DFT results

Calculations on MgLiBN2 (I-4m2, tetragonal) with LDA yield a unit-cell volume of 125.1 Å³ and a number of atoms in the cell of 10.
Calculations on SnCdNaRbCl6 (R3, rhombohedral) with GGA-PBEsol yield a unit cell volume (hexagonal axes) of 844.7 Å³ and a number of atoms in the cell of 30.
Calculations on Lu2BiO (P4/nmm) with HSE yield a cell volume V of 168.0 Å³ and a number of atoms in the cell of 8.
Calculations on TiLi2Ag2S4 (I-42m, tetragonal) with GGA-PBEsol yield a volume of the conventional unit cell of 363.1 Å³, a number of atoms in the cell of 18 and a volume per atom of 20.17 Å³.
With LDA, we obtain for ZnHgI4 (I-4, tetragonal) a unit cell volume (12 atoms) of 425.5 Å³.
With r2SCAN+U, we obtain for CrFeBi2O6 (Pc, monoclinic) a unit-cell volume of 244.8 Å³, a number of formula units Z of 2 and a volume per atom of 12.24 Å³.
Calculations on Au2Cu2SnSb (R3m) with GGA-PBEsol yield a unit cell volume (hexagonal axes) of 352.9 Å³, a number of atoms in the cell of 18 and a volume per atom of 19.61 Å³.
Calculations on CoTa4C2 (Cmcm, orthorhombic) with r²SCAN yield a unit cell volume of 369.9 Å³ and a number of formula units Z of 4.
Calculations on C3H6O2 (Pnma, orthorhombic) with r2SCAN+rVV10 yield a volume of the conventional unit cell of 356.4 Å³ and a number of formula units Z of 4.
With HSE, we obtain for Al4Ga3P6As (R3m, rhombohedral) a unit-cell volume (hexagonal axes) of 867.6 Å³ and a number of atoms in the cell of 42.
Calculations on rock-salt TbAs with GGA-PBEsol yield a volume of the unit cell of 191.0 Å³ and a number of atoms in the cell of 8.
With r²SCAN, we obtain for Ta2SrBaO7 (Immm, orthorhombic) a unit cell volume of 635.4 Å³, a number of formula units Z of 4 and a volume per atom of 14.44 Å³.